DFT results

formula	space group	system	functional	remark	result	measured
ordered In0.5Al0.5P	P3m1	on the lattice of GaAlP2	GW (G0W0 from PBE)	-	calculated band gap 2.05 eV	In0.5Al0.5P (alloy, F-43m): smallest direct gap 2.61 eV (film, 6e+17 carriers per cm³, p-type cladding layer in laser structure, photoreflectance)
ScInCu2O4	P2/m	-	DFT-PBE	-	calculated smallest direct gap 1.077 eV	-
NiSi3P4	I-42m	-	derived from perturbation theory for the dielectric response (r2SCAN)	-	largest principal refractive index 4.07; mean Born charge of Ni -3.13 e	-
In4ZnSeS4	R3m	-	r2SCAN+rVV10	-	holes' distance to the next band at their edge 0.00 eV; electrons' least distance to the next band, among the states near their edge 0.91 eV; holes' least distance to the next band, among the states near their edge 0.00 eV; mean mass of the heavier carrier 0.67 mₑ; contrast between the electrons' and the holes' directions 13.7	-
KZnAs	Pnma	-	HSE06+D3	-	calculated least direct gap 1.34 eV; density 4.75 g/cm³; energy above competing phases 47 meV/atom	-
HgLiO	I4/mmm	-	hybrid DFT (HSE06)	-	calculated least direct gap 2.54 eV	-
FeScF6	R-3	-	r2SCAN+U	-	energy above competing phases 8 meV/atom	-
Ti3Te	Pm-3n	no spin	DFT (r2SCAN)	-	volume 17.4 Å³/atom	-
TiAcRbO4	P212121	-	DFT (r2SCAN)	-	electron self-trapping energy 1.05 eV; depth of the self-trapped electron's level 2.34 eV; depth of the level of an electron self-trapped on Ti 2.34 eV	-
BiPd	P63/mmc	-	DFT (r2SCAN)	-	magnetic moment 0.00 μB/atom	-
magnesium tin nitride	I-42d	-	an optimally tuned hybrid (PBE-based)	-	tuned share of exact exchange at short range 20.1 %; spread of the Wannier function that it's tuned on 1.42 Å²	-
PrKTe4	P4/nbm	-	DFT (r2SCAN)	-	density 5.30 g/cm³; energy above competing phases -11 meV/atom	-
AuCu3-type YSn3	Pm-3m	-	DFT-PBE	-	volume 26.2 Å³/atom	-
NaS4I	I41/amd	-	MACE-MPA-0 (machine-learned potential)	-	lowest optical phonon at the zone centre (negative if imaginary) -146.8 cm⁻¹	-
MoTi3C4	Pm-3m	-	anisotropic Eliashberg theory in PBEsol	-	superconducting temperature by anisotropic Eliashberg theory 9.5 K	-
Co3YB2	P6/mmm	-	PET-OMAD-S (machine-learned potential)	-	shear modulus (Hill average) 109.7 GPa; Young's modulus (Hill average) 279.7 GPa; elastic constant C11 363.4 GPa; elastic constant C12 99.15 GPa; elastic constant C13 166.9 GPa; elastic constant C33 276.6 GPa	-
HfTaN	P4/nmm	-	DFT-PBEsol	-	resistivity times mean free path, ρλ (in the basal plane) 8.899 10⁻¹⁶ Ω m²; resistivity times mean free path, ρλ (along c) 31.45 10⁻¹⁶ Ω m²; Poisson's ratio (Hill average) 0.331; longitudinal speed of sound in a polycrystal 4.796 km/s; transverse speed of sound in a polycrystal 2.409 km/s; elastic Debye temperature 332.5 K	-
Al3PS3	Pm	-	a fit to the RPA's screening (on r2SCAN's bands)	-	inverse range of the screening 1.23 Å⁻¹	-
CsCl-type RuZr	-	+1.5% biaxial strain in the (001) plane	DFT (r2SCAN)	without LO-TO splitting	highest zone-center phonon 179 cm-1	-
CoFeCr2O6	R3	-	DFT-PBEsol	-	volume 9.3 Å³/atom	-
AlLiSi4O10	P2	-	DFT (r2SCAN)	-	calculated least direct gap 6.24 eV	-
ordered FeAs0.5P0.5	P21/c	-	DFT (r2SCAN)	-	largest atomic moment 1.57 μB; magnetisation 0.00 T; size of the spin polarisation at Fermi level 0.0 %; lead of parallel spins over the best other order -94 meV per magnetic atom	-
ordered W0.5Mo0.5Si2 (1 1 0)	Cmme	7.9 Å film	PW91	doubtful: it includes the strain energy of another functional's geometry	surface energy 2.35 J/m2	-
RbK3Cl4	Pm-3m	-	DFT-PBE	-	calculated band gap 4.98 eV	-
GaPH2I2	C2221	-	DFT (r2SCAN)	-	density 3.40 g/cm³; energy above competing phases -23 meV/atom; cohesive energy 2.61 eV/atom	-
AcPo	Fm-3m	-	r2SCAN+rVV10	-	volume 39.6 Å³/atom	-
NbScCa2O6	R3	-	DFT (LDA)	-	magnetic moment 0.00 μB/atom	-
ZrAg2K2Te4	C222	-	hybrid DFT (HSE06)	-	magnetic moment 0.00 μB/atom	-
ScPdAu2	P4/mmm	-	DFT-PBEsol	-	density 13.47 g/cm³; states at Fermi level 0.68 per eV per atom	-
FeCu4LiO8	R3m	-	DFT (r2SCAN)	-	formation energy -0.98 eV/atom	-
lithium cyanide	Pnma	-	DFT (r2SCAN)	-	formation energy -0.33 eV/atom	formation enthalpy -121 kJ/mol
Cu2Li10BN5	R-3m	-	hybrid DFT (HSE06)	-	calculated band gap 1.05 eV	-